Simulation summary

According to r2SCAN meta-GGA, cubic CuInMn₄Se₈ (space group F-43m) (remark: metallic, and in good metals electrons carry most of the heat) has a bulk modulus divided by modulus of rigidity of 3.41, a P-wave velocity V_P of 4.12 km s⁻¹, a speed of sound (transverse waves) of 1.89 km s⁻¹, a Debye sound velocity v_D of 2.13 km s⁻¹, a Debye temperature (Θ_D) of 226 K and a glass limit of κ_lat of 0.56 W/(m K).